## C15 LuNi2
r2SCAN meta-GGA results
mean Bader effective charge QB of Lu: 1.43 e
mean Bader effective charge QB of Ni: -0.72 e

## Ra3In2UO9 [P-3m1, No. 164]
r2SCAN meta-GGA results
distance to the convex hull: 0.0 meV atom⁻¹
atomisation energy per atom: 5.46 eV atom⁻¹
mass per unit volume: 8.95 g/cc
ΔHf (incl. SOC): -2.793 eV atom⁻¹

## Ba4O3 [R-3m, No. 166]
r2SCAN+rVV10 results
colour parameter L*: 37
colour parameter a*: 20
colour coordinate b*: -5
C*: 21

## Rb2CdO2 [Ibam, No. 72]
SevenNet-0 (machine-learned potential) results
wavenumber of the lowest-lying optical phonon at the Brillouin zone centre (negative if imaginary): -34.81 1/cm